First-principles data

CaCu5-type YCu5 (P6/mmm) was studied in DFT-PBEsol, where its minimum optical phonon frequency ω_min at the Γ point (imaginary modes negative) equals 52.19 cm^-1, its mean linear thermal expansivity at room temperature equals 13.08 10⁻⁶/K, its Grüneisen parameter at room temperature equals 1.773, its isobaric heat capacity Cp at room temperature equals 147.06 J/(mol K) and its S(298.15 K) equals 208.08 J/(mol K). NaHoIn6 (P4/mmm) was studied in PBEsol, quasi-harmonic to first order, at constant pressure, with the electrons' part, if any, where its Cp at room temperature (PBEsol) equals 207.2 J/(mol K).